HfSn2GeO8 (space group Immm) | SevenNet-0 (machine-learned potential) | G_Hill: 83.55 GPa | Young's modulus E in the Hill approximation: 216.7 GPa | Hill-averaged Poisson ratio: 0.297 | v_L (polycrystal): 6.365 km s⁻¹ | aggregate shear-wave velocity V_S: 3.423 km s⁻¹ | θ_D from the mean sound velocity: 497.5 K
Y5PtGa2 (space group I4/mcm) | r2SCAN | N(E_F): 0.77 per eV per atom
diamond cubic Si (space group Fd-3m), Sb on Si's site next to interstitial Cl | r2SCAN | metastable (1+/0) thermodynamic transition level above the valence band edge: 0.37 eV
Ba2In3Si (space group Amm2) | vdW-DF2 | computed bandgap energy: 0.0 eV